Computed values

crystal & symmetry & theory & number of electrons in occupied 4s states per Ga atom & occupied Ga 4s band center relative to the valence band maximum [eV] & number of electrons in occupied 4p states per Ga atom & number of electrons in occupied 3p states per Cl atom & occupied Cl 3p band center relative to the valence band maximum [eV] \\
\hline
NaGaCl$_3$ & P2$_1$/c, monoclinic & r2SCAN+rVV10 & 1.0 & -6.22 & 1.6 & 5.5 & -2.20 \\